Computed values

Task: estimate the r2SCAN meta-GGA result for ZnCo₂Ge (P-6m2).
Answer: unit cell volume (4 atoms) 49.40 Å³

Q: What does r2SCAN meta-GGA give for TcNd₃O₇ (Amm2)?
A: The unit cell volume is 624.4 Å³ and the number of formula units Z is 4.

Task: estimate the GGA-PBE result for AuAgF₈ (C2/m).
Answer: unit cell volume 322.0 Å³ and number of formula units Z 2

Task: estimate the PET-OMat-S (machine-learned potential) result for AlScY₂N₄ (Pmm2).
Answer: unit cell volume 100.1 Å³ and number of formula units Z 1

Task: estimate the SevenNet-0 (machine-learned potential) result for KScTe2 (P63/mmc).
Answer: unit cell volume 265.1 Å³ and number of atoms in the cell 8

Task: estimate the optB88-vdW result for B2 RuTi (Pm-3m).
Answer: unit cell volume (2 atoms) 29.12 Å³

Q: What does GGA-PBE give for CuK₃Ge₄ (P-4m2)?
A: The unit cell volume is 247.2 Å³, the number of formula units Z is 1 and the volume per atom is 30.90 Å³.

Task: estimate the HSE06 hybrid DFT result for AlCuCs₂Cl₅F (P2₁/m).
Answer: unit cell volume (Z = 2) 777.4 Å³

Task: estimate the r2SCAN+U result for Ra2NiNpO6 (Fm-3m).
Answer: unit cell volume 597.2 Å³ and number of formula units Z 4

Task: estimate the r2SCAN+rVV10 result for Hf₂AgSe₄ (P2/m).
Answer: unit cell volume 162.5 Å³, number of atoms in the cell 7 and volume per atom 23.22 Å³

Q: What does r2SCAN+U give for manganese(III) oxide hydroxide (Cm)?
A: The unit cell volume (Z = 2) is 74.48 Å³.

Q: What does r2SCAN+D3(BJ) give for Ac₂NSeI (C2/m)?
A: The unit cell volume (20 atoms) is 627.6 Å³ and the volume per atom is 31.38 Å³.

Q: What does r2SCAN+rVV10 give for InSb₂Se₃ (P-3m1)?
A: The unit cell volume is 330.7 Å³ and the number of formula units Z is 2.

Task: estimate the r2SCAN meta-GGA result for TiMnNa₂S₄ (P2/m).
Answer: unit cell volume (8 atoms) 149.7 Å³

Q: What does r2SCAN meta-GGA give for Zn2CdHg4STe6 (Cm)?
A: The unit cell volume (28 atoms) is 889.3 Å³.

Task: estimate the SevenNet-l3i5 (machine-learned potential) result for trigermanium tetranitride (I-43d).
Answer: unit cell volume (28 atoms) 324.6 Å³

Q: What does r2SCAN+rVV10 give for K3Mn2S4 (C2/c)?
A: The unit cell volume is 913.0 Å³ and the number of formula units Z is 4.

Q: What does GGA-PBE give for Al₂In₃AsP₄ (Cm)?
A: The unit cell volume is 491.7 Å³, the number of atoms in the cell is 20 and the volume per atom is 24.58 Å³.

Q: What does r2SCAN meta-GGA give for CuZrSi₂ (P4/nmm)?
A: The unit cell volume (8 atoms) is 123.8 Å³ and the volume per atom is 15.47 Å³.

Task: estimate the r2SCAN meta-GGA result for CrB-type ScSi (Cmcm).
Answer: unit cell volume (8 atoms) 144.7 Å³ and volume per atom 18.08 Å³

Task: estimate the SevenNet-l3i5 (machine-learned potential) result for Ni₄Pt (I4/mmm).
Answer: unit cell volume 120.1 Å³, number of formula units Z 2 and volume per atom 12.01 Å³

Q: What does GGA-PBE give for TaNbO5 (Amm2)?
A: The unit cell volume is 197.3 Å³ and the number of atoms in the cell is 14.

Q: What does PET-OMat-S (machine-learned potential) give for Zr4RhPdP2 (Pm)?
A: The unit cell volume (Z = 1) is 144.9 Å³ and the volume per atom is 18.12 Å³.

Task: estimate the optPBE-vdW result for Al₃TiZr₄ (Fmmm) (remark: doubtful).
Answer: unit cell volume 631.5 Å³ and number of formula units Z 4